DFT results

Fe3Co2Pd in P4/mmm, #123 was studied in PET-OMat-S (machine-learned potential), where its volume of the unit cell (Z = 1) equals 73.67 Å³.

Within MACE-MPA-0 (machine-learned potential), ScKSe2 in R3m, #160 is found to have a volume of the unit cell (hexagonal axes, Z = 3) of 349.4 Å³ and a volume per atom of 29.12 Å³.

GaY2BN4 in Cm, #8 was studied in PET-OMat-S (machine-learned potential), where its volume of the unit cell (16 atoms) equals 260.9 Å³ and its volume per atom equals 16.30 Å³.

Within r2SCAN, Sc4Pd2CuAl in R-3m is found to have a volume of the unit cell (hexagonal axes) of 434.4 Å³ and a number of formula units Z of 3.

Within r2SCAN, NaPbLaBr6 in P3, #143 is found to have a volume of the unit cell of 263.3 Å³ and a number of formula units Z of 1.

Within r2SCAN, cubic KTaO3 is found to have a volume of the unit cell of 63.81 Å³, a number of atoms in the cell of 5 and a volume per atom of 12.76 Å³.

Ni3W in Pm-3m, #221 was studied in MACE-MPA-0 (machine-learned potential), where its volume of the unit cell equals 47.97 Å³ and its number of formula units Z equals 1.

Within HSE06, Ti4NiZn in P4/mmm, #123 is found to have a volume of the unit cell of 91.64 Å³, a number of formula units Z of 1 and a volume per atom of 15.27 Å³.

Within r2SCAN+rVV10, PbC4NH5S2 in P-1 is found to have a volume of the unit cell (Z = 2) of 318.8 Å³.

Within PBE, Na4PbCTe in R3m, #160 is found to have a volume of the unit cell (hexagonal axes, 21 atoms) of 693.9 Å³.

Within LDA, Sr2PbRuO6 in P4/mmm, #123 is found to have a volume of the unit cell of 132.5 Å³ and a number of formula units Z of 1.

Within rev-vdW-DF2, BaPbSn2F8 in C2/m, #12 is found to have a volume of the unit cell of 456.0 Å³ and a number of atoms in the cell of 24.

Within r2SCAN+rVV10, TiMo3Se2Te6 in P3m1, #156 is found to have a volume of the unit cell (Z = 1) of 298.1 Å³.

Y3Au4As4 in Immm, #71 was studied in HSE06, where its volume of the unit cell equals 471.4 Å³, its number of formula units Z equals 2 and its volume per atom equals 21.43 Å³.

Zr8C4N in R-3m, #166 was studied in HISS, where its volume of the unit cell (hexagonal axes) equals 607.5 Å³, its number of formula units Z equals 3 and its volume per atom equals 15.58 Å³.

Within PET-OMat-S (machine-learned potential), SrCd2Sb2 in P-3m1 is found to have a volume of the unit cell (5 atoms) of 157.6 Å³.

Sc2Al2AsS3 in Imm2, #44 was studied in LDA, where its volume of the unit cell equals 275.0 Å³ and its number of formula units Z equals 2.

BaSr3Zn2 in P4mm, #99 was studied in AM05, where its volume of the unit cell equals 222.5 Å³, its number of atoms in the cell equals 6 and its volume per atom equals 37.08 Å³.

Within r2SCANh, MgBeSi2As4 in I-4, #82 is found to have a volume of the unit cell (Z = 2) of 336.5 Å³ and a volume per atom of 21.03 Å³.

Within PBE+U, CrI2O7 in Cmcm, #63 is found to have a volume of the unit cell (Z = 4) of 623.2 Å³ and a volume per atom of 15.58 Å³.

Within rVV10, alpha-Ti3SiC2 is found to have a volume of the unit cell of 146.9 Å³, a number of formula units Z of 2 and a volume per atom of 12.24 Å³.

Mg3ZnF8 in Cmmm, #65 was studied in PBEsol, where its volume of the unit cell (24 atoms) equals 266.2 Å³ and its volume per atom equals 11.09 Å³.

Within PBEsol, CdZn3O4 in Cm is found to have a volume of the unit cell of 205.9 Å³ and a number of formula units Z of 2.

Within r2SCAN, BaInGeH in P3m1, #156 is found to have a volume of the unit cell (Z = 1) of 95.79 Å³.

Within r2SCAN+rVV10, CaBiO2I in I4mm, #107 is found to have a volume of the unit cell of 210.3 Å³, a number of formula units Z of 2 and a volume per atom of 21.03 Å³.

Within MACE-MPA-0 (machine-learned potential), trirutile Cr2WO6 (remark: not the ground state) is found to have a volume of the unit cell of 197.2 Å³ and a number of atoms in the cell of 18.

PtAgF6 in R-3, #148 was studied in PBEsol, where its volume of the unit cell (hexagonal axes, Z = 3) equals 330.0 Å³.

CdHg2S3 in P3m1, #156 was studied in LAK, where its volume of the unit cell (6 atoms) equals 163.7 Å³.

Rb3NiPd2F9 in P4/mmm, #123 was studied in r2SCAN+U, where its volume of the unit cell equals 227.1 Å³ and its number of formula units Z equals 1.

Within PBE, Ti2Ta3Ru5 in R-3m is found to have a volume of the unit cell (hexagonal axes, 30 atoms) of 463.8 Å³.

MgCdTe2 in Cm was studied in PBEsol+D3(BJ), where its volume of the unit cell (16 atoms) equals 517.4 Å³.

TaN in P63/mmc, #194 was studied in PBEsol, where its volume of the unit cell (4 atoms) equals 41.97 Å³.